Formula, Space group, Functional, Result
fluorite-type PtSn₂, -, rSCAN, unit cell volume (Z = 4) 272.9 Å³
Li₂TlCl₃, No. 115, DFT (LDA), unit cell volume 127.2 Å³; number of formula units Z 1
CoSi₁₅N₃₂, No. 148, DFT-r2SCAN, unit-cell volume (hexagonal axes) 1054 Å³; number of atoms in the cell 144
B2 PdAl, No. 221, "MACE-MPA-0 (a learned potential that was trained on PBE), at its own relaxed structure and not DFT's", conventional cell volume 28.70 Å³; number of formula units Z 1
Co2NiSi6, P-3m1, DFT-PBEsol, unit cell volume 113.3 Å³; number of atoms in the cell 9
Ta₅Mn₄Fe, No. 123, DFT (LDA), unit cell volume 135.5 Å³; number of atoms in the cell 10; volume per atom 13.55 Å³
ScZnRhO₄, No. 74, DFT-r2SCAN, unit-cell volume 317.1 Å³; number of formula units Z 4
CuPtTe4, P2/m, r2SCAN+rVV10, cell volume (6 atoms) 145.6 Å³
Th₃Pd₂₀Ge₆, No. 225, DFT-r2SCAN, unit cell volume (Z = 4) 1955 Å³
La2CuAu4Al3, P-4m2, DFT-r2SCAN, cell volume V (Z = 1) 205.8 Å³
K₂SnTe₃, No. 36, r2SCAN+rVV10, conventional cell volume 973.0 Å³; number of formula units Z 4
InGaSeTe, No. 187, SevenNet-0+D3(BJ) (machine-learned potential), volume of the unit cell 235.7 Å³; number of formula units Z 2